CeOs4P12 in Im-3 | OFR2 | net magnetic moment μ 0.00 μB/atom
Ti$_{2}$Co$_{3}$In in P4/mmm | DFT (r2SCAN) | unscreened plasma frequency 3.12 eV | root mean square (RMS) electron velocity on the Fermi surface 4.09 ×10⁵ m/s | product of resistivity and mean free path 24.1 ×10⁻¹⁶ Ω m² | ω$_{p}$,min 1.37 eV | largest intraband plasma frequency 3.70 eV | resistivity scaling figure of merit ρλ for the best axis 17.4 ×10⁻¹⁶ Ω m²
CaHgSi in F$\bar{4}$3m, (210) facet | DFT (r2SCAN) (remark: perhaps lowered by a distortion) | surface energy γ 0.62 J/m²
BaMoN$_{3}$ in C2/m | DFT (r2SCAN) | electron effective mass m* 2.50 mₑ
ZnAl$_{10}$O$_{16}$ in R3m | DFT (r2SCAN) | maximum thickness-shear electromechanical coupling coefficient k² 0.3 % | highest transverse thin-film piezoelectric coefficient e$_{31}$,f 0.17 C/m2 | largest energy harvesting figure of merit e$_{31}$,f²/ε 0.4 GPa
Hf$_{3}$Zn$_{2}$Ga$_{4}$ in C2/m | DFT (r2SCAN) | rigidity modulus 80.4 GPa | Young's modulus of elasticity 199 GPa | Poisson's ratio 0.24 | D$_{calc}$ 10.5 g/cm³ | bulk modulus B 127 GPa | universal anisotropy index A^U 0.33
Pb$_{3}$ZrTi$_{2}$O$_{9}$ in Cm, v$_{\mathrm{O}}$ center, at (0.12, 0, 0.66), Wyckoff 2a | hybrid DFT (HSE06) (remark: further charges may be stable) | (+2/0) level relative to the valence band maximum 2.77 eV | (+2/0) level's depth below the conduction band minimum 0.62 eV
ZrNbRh$_{6}$ in P6$_{3}$/mmc | DFT (r2SCAN) | nearest-neighbour Rh–Rh distance 2.71 Å | minimum zirconium–rhodium bond distance d$_{min}$ 2.75 Å | minimum niobium–rhodium bond distance d$_{min}$ 2.76 Å